DFT results

| Crystal | Symmetry | Method | Electron effective mass along b [m_0] |
|---|---|---|---|
| Tl2BaPuBr8 | No. 10 | r2SCAN+rVV10 | 49 |